Q: What does DFT (PBEsol) give for Pd<sub>3</sub>CuGa<sub>2</sub> (space group #123)?
A: The softest optical mode frequency at q = 0 (negative if unstable) is 65.43 cm-1.